Computed values

We ran r2SCAN on triclinic Fe₃Al₂Si₃ (space group P1̄) and found that its Frohlich mass (hole) is 0.65 m_e and its electron effective mass in the Fröhlich model is 3.0 m_e.

When monoclinic Rb₆AlSb₃ (space group P2₁/m) is calculated with r2SCAN (remark: The slope is steeper than 3 meV/K, far beyond any that we have tested, so it's doubtful; By 300 K the gap moves by over half of itself, which is too much for a theory of second order), the Frohlich mass (hole) is 1.5 m_e and the electron effective mass in the Fröhlich model is 0.24 m_e.